Simulation summary

According to DFT-LDA, YGe2TaO8 in I-4m2 has a volume of the unit cell (Z = 2) of 281.8 Å³.

At the DFT (PBEsol) level, Ge2N4SiTi in I-4 shows a unit-cell volume of 208.0 Å³ and a number of formula units Z of 2.

According to r2SCAN+U+rVV10, Mn2O13V4 in C2/m has a cell volume V of 452.2 Å³ and a number of atoms in the cell of 38.

According to DFT (PBEsol), Co2NiSi6 in P-3m1 has a conventional cell volume of 113.4 Å³ and a number of atoms in the cell of 9.

At the mBEEF level, B4TiY in Immm shows a unit cell volume (Z = 2) of 123.2 Å³ and a volume per atom of 10.26 Å³.

At the DFT (r2SCAN) level, AgNa2S6Tl3 in C2/m shows a conventional cell volume (24 atoms) of 520.5 Å³.

At the SevenNet-0 (machine-learned potential) level, Ge2HfO8Ti in Imm2 shows a unit cell volume of 258.2 Å³ and a number of formula units Z of 2.

According to DFT (r2SCAN), BeF5K3 in I4/mcm has a volume of the conventional unit cell of 538.2 Å³ and a number of formula units Z of 4.